DFT results

r2SCAN+rVV10 run on BaSrGa [I4mm] finished: net magnetization = 0.023 T, spin polarisation P(E_F) = 33 %
r2SCAN with HSE06 band edges run on CuNb3O8 [P2_1/c, no. 14], H_i defect, in the growth limit that most favours this defect (remark: further charges may be stable) finished: formation energy E_f of the defect with charge +1 for a Fermi level at the top of the valence band = 0.16 eV, formation energy E_f of the defect with charge -1 for a Fermi level at the top of the valence band = 3.79 eV
r2SCAN+rVV10 with HSE06 band edges run on tetragonal Ba2ZnN2(001)/cubic LaP(100) junction finished: hole barrier from the film into the substrate = -1.29 eV, electron barrier from the substrate into the film = -0.182 eV
r2SCAN + spin-orbit coupling run on In2TeS2 [I41md], electrons finished: S (900 K, doping 1e+18 cm⁻³) = -470 μV/K, S (900 K, doping 1e+19 cm⁻³) = -276 μV/K, S (900 K, doping 1e+20 cm⁻³) = -121 μV/K
r2SCAN run on N2TiV [R-3m, no. 166], biaxially strained by -2.25% in the (0001) plane finished: calculated electronic band gap = 0.00 eV
r2SCAN run on Cu5Pd4 [Immm, no. 71] finished: average DOS within approximately ±0.2 eV of the Fermi level = 0.433 states/eV per atom, Hill-averaged shear modulus G_H = 54.03 GPa, VRH-averaged elastic modulus E = 146.7 GPa, isotropic Poisson ratio (VRH) = 0.358, longitudinal sound speed in the polycrystalline material = 4.829 km s⁻¹, transverse acoustic velocity v_T in polycrystalline form = 2.271 km s⁻¹
r2SCAN+rVV10 run on AlBiCl4Se [I-4, no. 82] finished: elastic stiffness C16 = -0.3 GPa
Boltzmann equation in r2SCAN+rVV10 run on KLiO2Zn [C2/m, no. 12] finished: relative coherence contribution to the lattice thermal conductivity at 300 K (BTE, r2SCAN) = 6.16 %, max-to-min anisotropy ratio of the phonon thermal conductivity at 300 K from r²SCAN BTE calculations = 2.44, smallest eigenvalue of the κ_L tensor at 300 K (r2SCAN-BTE) = 2.73 W/(m K), mean phonon Γ/ω at 300 K (r2SCAN BTE) = 2.71 %, lattice thermal conductivity (κ_xx + κ_yy + κ_zz)/3 at 300 K (r2SCAN, BTE) = 4.40 W/(m K), average lattice thermal conductivity at 300 K for a grain size of 50 nm (r2SCAN+rVV10) = 3 W/(m K)